Simulation summary

When the (10$\bar{1}$0) face of rhombohedral SrCeN$_2$ (strontium cerium nitride) in R$\bar{3}$m (10.4 Å film) is calculated with r2SCAN, the vacuum work function is 2.9 eV.

We ran r2SCAN on cubic Np-Os compound NpOs$_2$(100) in Fd$\bar{3}$m (outermost layer half a plane of Np, subsurface 2 Os) and found that its vacuum work function is 3.6 eV.

We ran PBEsol on orthorhombic Pd$_2$RhTe$_2$Se(001) in Pnma and found that its vacuum work function is 4.7 eV.

We ran PBEsol on the (110) surface of Ti2Pd3 in Cmcm (13.3 Å film) and found that its vacuum work function is 4.0 eV.

When the (110) face of tetragonal Mg$_2$CrRh$_5$B$_2$ (magnesium chromium rhodium boride) in P4/mbm (outermost layer half a plane of Cr, subsurface MgRh$_2$) is calculated with r2SCAN, the vacuum work function is 4.2 eV.

When the (110) face of cubic Hf$_3$InB (hafnium indium boride) in Pm$\bar{3}$m (outermost layer half a plane of Hf, subsurface HfInB) is calculated with r2SCAN, the vacuum work function is 2.8 eV.

When a film with its surfaces parallel to the (110) planes of Mg-Y-Au-Ag compound MgYAuAg (about 7 Å thick, with Cu for the outermost Ag) is calculated with LDA, the vacuum work function is 2.9 eV.

We ran r2SCAN on tetragonal Nb-Au-Al compound NbAuAl$_2$(101) in P4/mmm and found that its vacuum work function is 4.4 eV.

When hexagonal Tb-Pd-Al compound TbPdAl(10$\bar{1}$0) in P$\bar{6}$2m (outermost layer Tb, subsurface Pd) is calculated with r2SCAN, the vacuum work function is 2.9 eV.

We ran PBEsol on P$_{Si}$ (site 2 of 3) in a sheet of ordered Ge$_{0.4}$Si$_{0.6}$C (1 in 12) (remark: doubtful) and found that its vacuum work function is 4.3 eV.

When the (11$\bar{2}$0) face of hexagonal W$_2$Co$_3$Si (tungsten cobalt silicide) in P6$_3$/mmc is calculated with r2SCAN, the vacuum work function is 4.5 eV.

We ran r2SCAN on tetragonal Co-Pd compound CoPd$_3$(001) in P4/mmm (outermost layer Pd, subsurface Co) and found that its vacuum work function is 4.7 eV.